Calculated properties

formula, symmetry, method, "min[E_CB2(k) − E_CB1(k)] for k near the CBM (HSE06, up to 5 eV) [eV]"
barium titanium oxide (BaTi2O5), Pnma, HSE06, 0.00